- CaMg2WN4 (Pmn21): r²SCAN shortest W–N distance 1.86 Å, shortest Mg–N distance 2.08 Å, shortest Ca–N distance 2.33 Å
- spinel zinc cobaltite: BLYP volume 10.0 Å^3/atom
- KNaBa2Br6 (R3), +1.5% biaxial strain in the (0001) plane, other dimensions held: r²SCAN softest optical mode frequency at q = 0 (negative if unstable) 42.61 cm⁻¹, one-third of the trace of the high-frequency dielectric tensor 2.623, polarization-averaged long-wavelength refractive index 1.620, Δn (ne − no) -0.010
- InAl3N4 (Cm), Mn_In: the study of a defect in HSE06 (with r2SCAN's lattice and size correction) depth of the defect donor level from the conduction band edge (HSE06 hybrid functional) 2.49 eV, HSE06 acceptor ionisation energy of the defect, measured from the top of the valence band 2.10 eV, deepest defect level from the nearest band edge (HSE06) 1.44 eV
- AgCu2SbTe4 (I-4): HSE06 theoretical bandgap energy 0.00 eV
- La4PbSb2 (I-42d): r2SCAN+rVV10 (remark: the magnetic order is undecided) maximum local magnetic moment 0.14 μ_B, saturation magnetisation μ_0M_s 0.07 T, abs((N_↑ − N_↓)/(N_↑ + N_↓)) at EF 7 %, energy gain of the FM state over the most stable alternative spin configuration 0.0 meV per magnetic atom
- Dy3Cu4Ge4 (Immm): r²SCAN interband ε2 at 3 eV 17, interband ε2 at 5 eV 9.6
- CuBe2GaTe4 (I-42m): r2SCAN and r2SCAN+rVV10 highest polar longitudinal optical phonon frequency 482 cm⁻¹